crystal, space group, functional, result
Pt4Cu2InGa, I4/mmm, HSE06, conventional cell volume 236.8 Å³; number of formula units Z 2
indium niobate, F-43m, r2SCAN, unit cell volume (Z = 4) 707.2 Å³
caesium lithium tungstate, I-4, PBEsol, cell volume V (14 atoms) 304.4 Å³
Cd3Al2Se6, R3, LDA, unit cell volume (hexagonal axes) 868.6 Å³; number of atoms in the cell 33
MoZr₂Ge₆, C222, r2SCAN, conventional cell volume (18 atoms) 305.9 Å³
CdLuNO, Pmma, r²SCAN+D4, unit-cell volume 120.8 Å³; number of atoms in the cell 8
ZnAgAu₂, P4mm, LDA, volume of the conventional unit cell 61.74 Å³; number of formula units Z 1
W₂GeSi₃, Cm, PET-OMAD-S (machine-learned potential), volume of the unit cell 165.1 Å³; number of formula units Z 2; volume per atom 13.76 Å³
FeClF₂, P42₁2, r²SCAN+rVV10, cell volume 133.0 Å³; number of formula units Z 2; volume per atom 16.62 Å³
SrMgAu2Zn, I-4m2, r2SCAN, cell volume 222.9 Å³; number of formula units Z 2
BiTaO₅, C2/c, PBEsol, unit-cell volume 480.6 Å³; number of atoms in the cell 28
SnZrGe₂O₈, P-1, rigid-ion Morse (force field), unit cell volume 120.8 Å³; number of formula units Z 1
HfTi2Nb2C2N3, Imm2, PBEsol, volume of the conventional unit cell 209.7 Å³; number of atoms in the cell 20
PaNaKBr₆, P-31c, r²SCAN+rVV10, cell volume V (Z = 2) 646.4 Å³
Fe₂YLaO₆, P4/mmm, PBE, cell volume (Z = 1) 111.8 Å³
Ga₂HgAgO₄, P-6m2, SevenNet-l3i5 (machine-learned potential), volume of the unit cell 105.0 Å³; number of formula units Z 1; volume per atom 13.12 Å³
CdSnSTe, Pmmn, PBEsol, conventional cell volume 202.1 Å³; number of formula units Z 2
AuNCO, Cmcm, LDA, volume of the unit cell 220.9 Å³; number of atoms in the cell 16
PdZrGeSi, Pmn2₁, AM05, unit cell volume 128.7 Å³; number of atoms in the cell 8
Pt₄ScSr₃, P4/mmm, SevenNet-0 (machine-learned potential), unit cell volume (8 atoms) 187.9 Å³; volume per atom 23.48 Å³
InAlO₃, R3c, PBEsol, "unit cell volume (hexagonal axes, 30 atoms) 306.4 Å³"
Mo₄GdNa₅O₁₆, I4₁/a, r2SCAN, cell volume 1486 Å³; number of formula units Z 4; volume per atom 14.29 Å³
scandium(III) chloride, R-3, PET-OMat-S+D3(BJ) (machine-learned potential), volume of the unit cell (hexagonal axes) 618.3 Å³; number of atoms in the cell 24
T2-MgAl2C2, P-3m1, PBEsol, unit cell volume 56.95 Å³; number of atoms in the cell 5; volume per atom 11.39 Å³